Calculations on tetragonal SrLi2Te2 in I4/mmm, no. 139 with PBEsol yield an elastic modulus C33 of 69.59 GPa, an elastic modulus C44 of 5.89 GPa, a ν (Hill average) of 0.328, an isotropic aggregate V_P of 3.354 km s⁻¹, an aggregate shear-wave velocity V_S of 1.696 km s⁻¹ and a θ_D^el of 191.3 K.